Calculated properties

N6Sc5Y [#12], point defect Zr_{Sc}, site 4h at 0 0.17 0.5
functional: HSE06
remark: further charges may be stable
E(+1/0) - E_VBM: 0.95 eV
E_CBM - E(+1/0): 0.00 eV

cubic O2Sn [#205], point defect C_{O}
functional: DD-RSH-CAM
remark: further charges may be stable
E(+4/+3) - E_VBM: 3.33 eV
E_CBM - E(+4/+3): 0.09 eV
E(+3/+2) - E_VBM: 3.37 eV
E_CBM - E(+3/+2): 0.05 eV
E(+2/+1) - E_VBM: 3.40 eV
E_CBM - E(+2/+1): 0.02 eV

stannite CuGaS4Zn2, point defect v_{Ga}
functional: r2SCAN with HSE06 band edges
E(−2/−3) - E_VBM: 1.88 eV
E_CBM - E(−2/−3): 0.75 eV

Ga3O3(PO4) [R3m], S on O's site, site 9b at 0.21 0.79 0.77
functional: HSE06
remark: further charges may be stable
E(+4/+2) - E_VBM: 1.24 eV
E_CBM - E(+4/+2): 4.19 eV
E(+2/0) - E_VBM: 1.81 eV
E_CBM - E(+2/0): 3.62 eV

pyrochlore O7Ti2Tm2, point defect Tm_{Ti}
functional: HSE06
remark: 4f levels left out
E(+3/+2) - E_VBM: 0.19 eV
E_CBM - E(+3/+2): 4.22 eV
E(+2/+1) - E_VBM: 1.24 eV
E_CBM - E(+2/+1): 3.17 eV
E(+1/−1) - E_VBM: 1.30 eV
E_CBM - E(+1/−1): 3.11 eV

CrVO4-type InO4P, point defect H_{i}
functional: r2SCAN with HSE06 band edges
remark: further charges may be stable
E(+1/0) - E_VBM: 4.02 eV
E_CBM - E(+1/0): 0.44 eV

non-crystalline Si-N-O (40 at.% N and 20 at.% O, balance Si), point defect C_{O}, mean over sites
functional: r2SCAN
remark: the same calculation in HSE06 failed its lab check in oxides; a learned potential made the glass
E(+2/+1) - E_VBM: -0.26 eV
E(+1/0) - E_VBM: 0.58 eV
E(0/−1) - E_VBM: 1.48 eV
E(−1/−2) - E_VBM: 2.48 eV
E(+2/0) - E_VBM: 0.16 eV
E(+1/−1) - E_VBM: 1.03 eV

perovskite GaO3Y, point defect H_{i}
functional: r2SCAN with HSE06 band edges
E(+1/−1) - E_VBM: 4.72 eV
E_CBM - E(+1/−1): 1.10 eV

3C-SiC [F-43m], Si vacancy
functional: HSE06
remark: v_Si can rearrange into a lower defect
E(0/−1) - E_VBM: 1.39 eV
E_CBM - E(0/−1): 0.84 eV

Sc3In3ZrSe8 [R-3m], In vacancy
functional: r2SCAN+rVV10 with HSE06 band edges
remark: Its formation energy is below zero at every Fermi level, so either the crystal takes up this defect in bulk, or a competing phase that would limit it isn't listed
E(0/−1) - E_VBM: 0.00 eV
E_CBM - E(0/−1): 0.29 eV

kesterite Ag2S4SnZn, point defect Al_{Zn}
functional: DD-RSH-CAM
E(+1/0) - E_VBM: 2.10 eV
E_CBM - E(+1/0): 0.03 eV

HgP14Pb [#62], point defect H_{i}
functional: r2SCAN with HSE06 band edges
E(+1/−1) - E_VBM: 1.43 eV
E_CBM - E(+1/−1): 0.61 eV